DFT results

Within PBEsol, SnPb5Te6 (space group No. 162) is found to have a lowest optical phonon frequency at Γ (imaginary shown as negative) of 26.33 cm-1.